First-principles data

crystal  symmetry  case  method  remark  result
monoclinic HfZr6In5  P2/m  -  r2SCAN meta-GGA  -  N(EF) 0.80 per eV per atom
tetragonal Sc2ZrAl  I4/mmm  -  r2SCAN meta-GGA  -  average atomic basin volume of scandium from Bader analysis 14.3 Å³; average atomic basin volume of zirconium from Bader analysis 27.8 Å³; average atomic basin volume of aluminum from Bader analysis 29.4 Å³
6H-BaFeO3  -  Na incorporated on the Ba sublattice (site 2 of 2), substituted fraction x = 1/6  HSE06 hybrid DFT  -  net μ_spin per cell 23 μB; maximum local spin moment 4.069 μB
monoclinic Rb8Au2O3  C2/m  -  r2SCAN+rVV10  -  E above hull 51 meV per atom; cohesive energy Ec 2.56 eV per atom; density ρ 4.11 g/cc; formation energy per atom including spin-orbit coupling -0.786 eV per atom
R-3m CuAlO2(01-12) on I-42d CuAlTe2(110)  -  -  r2SCAN+rVV10 with HSE06 band edges  -  VBO (film relative to the substrate) -1.56 eV; CBO (film relative to the substrate) -0.18 eV
orthorhombic YMgCo  Cmcm  -  r2SCAN meta-GGA  -  electric field gradient Vzz at Y 2.84 ×10²¹ V/m²; EFG asymmetry (Y) 0.91; electric field gradient Vzz at Mg -1.02 ×10²¹ V/m²; EFG asymmetry (Mg) 0.11; absolute value of the nuclear quadrupole coupling constant of magnesium 4.93 MHz; highest pure quadrupole resonance frequency of magnesium 1.47 MHz
tetragonal LaY4Cu5  P4/mmm  -  r2SCAN meta-GGA  -  real part of the relative permittivity at 633 nm -3.4; imaginary part of the dielectric function at 633 nm 7.4
orthorhombic Al6P5As  C222  -  GGA-PBEsol  -  longitudinal wave velocity of the polycrystalline aggregate 7.441 km s⁻¹; aggregate shear-wave velocity VS 4.138 km s⁻¹; ΘD (elastic) 498.0 K
monoclinic Sc3Te2Se2  C2/m  -  the Boltzmann equation for a metal (r2SCAN, scaled by Ziman's formula, with PBEsol's spin-orbit correction)  -  electrical resistivity due to phonon scattering at 77 K in the Ziman approximation, using r2SCAN with any correction for spin-orbit interaction 5.94 micro-ohm cm
ZrSnSe4  -  sheet  rSCAN  -  work function 6.24 eV
NiZr2S4  Fd-3m  -  r2SCAN meta-GGA  -  volume per atom 19.4 Å^3/atom
tetragonal BaYFeNiO5  P4mm  -  PBEsol+SOC  doubtful  net spin moment 0.34 μ_B/atom
Co8Zn  I4/mmm  -  r2SCAN meta-GGA  -  average atomic basin volume of cobalt from Bader analysis 11.0 Å³; average atomic basin volume of zinc from Bader analysis 11.2 Å³
B2 PdAl  -  -  r2SCAN meta-GGA  -  N(EF) 0.30 per eV per atom
monoclinic Pt6Bi2As  C2/m  -  r2SCAN meta-GGA  -  electric field gradient Vzz at Bi 11.1 ×10²¹ V/m²; EFG asymmetry (Bi) 0.15; absolute value of the nuclear quadrupole coupling constant of bismuth 113 MHz; highest pure quadrupole resonance frequency of bismuth 18.8 MHz; electric field gradient Vzz at As -3.69 ×10²¹ V/m²; EFG asymmetry (As) 0.51
MgV4O5  I4/m  -  HSE06 hybrid DFT  -  largest atomic magnetic moment 2.17 μB; volume magnetization μ0M 0.00 T; E(lowest non-FM order) − E(FM) -317 meV per magnetic atom
cubic Ni2Sc2O7  Fd-3m  Sc antisite on the Ni site  HSE06 hybrid DFT  further charges may be stable  trap level Et − Ev (0/-) 0.52 eV; trap depth Ec − Et (0/-) 1.49 eV
monoclinic NiV3O8  C2  -  r2SCAN+U and HSE06  -  static dielectric constant ε0 6.8
Sr3CaSn4O12  Pm  electrons  r2SCAN+SOC  -  thermoelectric power at 900 K and a carrier density of 1e+18 cm⁻³ -513 μV/K; thermoelectric power at 900 K and a carrier density of 1e+19 cm⁻³ -317 μV/K; thermoelectric power at 900 K and a carrier density of 1e+20 cm⁻³ -139 μV/K
CuAu-ordered InAlAs2  P-4m2  -  r2SCAN and r2SCAN+rVV10  signs depend on the cell's orientation  ionic part of the EO coefficient r51 -0.42 pm/V; ionic part of the EO coefficient r13 -0.82 pm/V
rhombohedral In6WO12  R-3  Sn incorporated on the In sublattice  r2SCAN with HSE06 band edges  further charges may be stable  zero-phonon line for hole capture in charge state 0 3.47 eV; reorganization energy for hole capture by the q = 0 defect 1.01 eV; average phonon energy for hole capture in charge state 0 60 meV; lower bound on the Huang–Rhys factor S for hole capture in charge state 0 16.8; classical energy barrier for hole capture by multiphonon emission at charge 0 1.50 eV; photoluminescence peak energy for radiative recombination of a valence-band hole with the defect in charge state 0 2.46 eV
trigonal PdGeF6  P-31c  -  r2SCAN meta-GGA  -  E above hull 10 meV per atom; cohesive energy Ec 3.84 eV per atom; density ρ 5.01 g/cc
tetragonal TmZrGa4  I-4m2  (001) face  r2SCAN meta-GGA  on the Tm side of (001)  dissociative adsorption barrier of gas-phase N2 (r2SCAN) 0.00 eV
monoclinic KAuBr4  P21/c  -  r2SCAN+rVV10  -  second-order elastic constant C46 -0.8 GPa
tetragonal InAlSb2  P-4m2  Si incorporated on the Al sublattice  HSE06 hybrid DFT  -  trap level Et − Ev (+/0) 1.19 eV; trap depth Ec − Et (+/0) 0.07 eV
orthorhombic TiRhSi  Pnma  -  r2SCAN meta-GGA  -  phonon energy at which the cumulative resistivity at 77 K reaches 50% of its total 16 meV
hexagonal Tb3Mn3Ga2Si  P-62m  (11-20) face, outermost layer Mn, subsurface 2 Tb  r2SCAN meta-GGA  -  work function 2.90 eV
Na3B3O5(OH)2  Pnma  -  r2SCAN meta-GGA  -  E above hull 0.0 meV per atom; cohesive energy Ec 5.27 eV per atom; density ρ 2.38 g/cc
CuAlS2  P-4m2  electrons  r2SCAN+SOC  -  thermoelectric power at 600 K and a carrier density of 1e+18 cm⁻³ -463 μV/K; thermoelectric power at 600 K and a carrier density of 1e+19 cm⁻³ -277 μV/K; thermoelectric power at 600 K and a carrier density of 1e+20 cm⁻³ -149 μV/K; thermoelectric power at 600 K and a carrier density of 1e+21 cm⁻³ -79 μV/K
orthorhombic TaMo2B4  Immm  -  r2SCAN meta-GGA  -  second-order elastic constant C11 615 GPa; second-order elastic constant C12 190 GPa; second-order elastic constant C13 184 GPa; second-order elastic constant C22 532 GPa; second-order elastic constant C23 226 GPa; second-order elastic constant C33 553 GPa
tetragonal V2MoWO10  P-4  -  BEEF-vdW  doubtful  maximum local spin moment 0.929 μB
cubic Ba2SrRhO6  Fm-3m  -  r2SCAN meta-GGA  -  Weiss constant θ -197 K